Calculated properties

GGA-PBE gives NaSiP (R3m) a net magnetic moment of 0.00 μB per formula unit.
r²SCAN gives Sr3Zr2O7 (strontium zirconium oxide) (I4/mmm) a net magnetic moment of 0.00 μB per formula unit.
GGA-PBEsol gives CaTi3O (calcium titanium oxide) (Cmcm) a net magnetic moment of 0.00 μB per formula unit.
GGA-PBE gives Sc2Mn2N3Cl3 (P-6m2) (remark: another spin order may be lower) a net magnetic moment of 6.75 μB per formula unit.
r²SCAN+U predicts that SrMn2(PO4)2 (P-1) has a net magnetic moment of 0.00 μB per formula unit.
r²SCAN predicts that Mn4Ni3Pt intermetallic (P4/mmm) has a net magnetic moment of 18.52 μB per formula unit.
r²SCAN+rVV10 gives Zn2Be4V3N9 (zinc beryllium vanadium nitride) (P1) a net magnetic moment of 0.00 μB per formula unit.
r²SCAN predicts that Bi4Ta2O11 (bismuth tantalum oxide) (P-1) has a net magnetic moment of 0.00 μB per formula unit.
HSE06 predicts that Ru2Co intermetallic (P-3m1) (remark: other calculations of this phase find no net moment) has a net magnetic moment of 3.30 μB per formula unit.
GGA-PBEsol predicts that Cu3NCl2I (Pm) (remark: another spin order may be lower) has a net magnetic moment of 0.67 μB per formula unit.
r²SCAN predicts that Ni4GeP (Pmc2_1) has a net magnetic moment of 0.00 μB per formula unit.
r²SCAN+rVV10 gives RbNaCdO2 (rubidium sodium cadmium oxide) (C2/c) a net magnetic moment of 0.00 μB per formula unit.
r²SCAN predicts that KYGe (potassium yttrium germanide) (Pnma) has a net magnetic moment of 0.00 μB per formula unit.
r²SCAN+SOC gives Sr2FeAuO6 (strontium iron gold oxide) (R-3) (remark: not the ground state) a net magnetic moment of 4.11 μB per formula unit.
r²SCAN+SOC predicts that Li2GaVO4 (lithium gallium vanadium oxide) (I-4) (remark: another spin order may be lower) has a net magnetic moment of 2.0 μB per formula unit.
HSE06 predicts that BaSe (barium selenide) (P6_3/mmc) has a net magnetic moment of 0.00 μB per formula unit.
r²SCAN+rVV10 gives BiTe2 (bismuth telluride) (C2/m) a net magnetic moment of 0.00 μB per formula unit.
r²SCAN+rVV10 gives Li3Y4MgSn4Bi4 (P-42m) a net magnetic moment of 0.00 μB per formula unit.
r²SCAN+rVV10 gives Ta2WVTe8 (tantalum tungsten vanadium telluride) (P3m1) (remark: doubtful; another spin order may be lower) a net magnetic moment of 1.00 μB per formula unit.
r²SCAN+rVV10 predicts that LaSb3O6(PO4)2 (R-3m) has a net magnetic moment of 0.00 μB per formula unit.
r²SCAN gives CePaTi2O8 (cerium protactinium titanium oxide) (I-4) a net magnetic moment of 1.00 μB per formula unit.
r²SCAN+rVV10 gives SnSb3 (tin antimonide) (R-3m) a net magnetic moment of 0.00 μB per formula unit.
GGA-PBEsol predicts that Ta4Co5IrAl6 intermetallic (Fmm2) (remark: another spin order may be lower) has a net magnetic moment of 2.08 μB per formula unit.
PBE+U gives Sr3Cr2InO8 (Pmm2) a net magnetic moment of 0.00 μB per formula unit.
r²SCAN0 gives K4Nb2O7 (potassium niobium oxide) (C2/m) a net magnetic moment of 0.00 μB per formula unit.
r²SCAN gives BaGeO2 (P-1) a net magnetic moment of 0.00 μB per formula unit.
r²SCAN+rVV10 predicts that demicheleite-(Cl) (BiSCl) has a net magnetic moment of 0.00 μB per formula unit.
r²SCAN predicts that ThTc2Ge2 (I4/mmm) (remark: the magnetic order is undecided) has a net magnetic moment of 0.00 μB per formula unit.
r²SCAN gives Ce3SiCl3 (Pm-3m) a net magnetic moment of 1.22 μB per formula unit.
r²SCAN predicts that Cu7O6 (copper oxide) (R-3m) has a net magnetic moment of 0.00 μB per formula unit.
r²SCAN predicts that Mn4ZnGaC2 (manganese zinc gallium carbide) (P-6m2) (remark: other calculations of this phase find no net moment) has a net magnetic moment of 9.80 μB per formula unit.
HSE06 predicts that Tm2PdPtP2 (thulium palladium platinum phosphide) (P-4m2) (remark: another spin order may be lower) has a net magnetic moment of 4.00 μB per formula unit.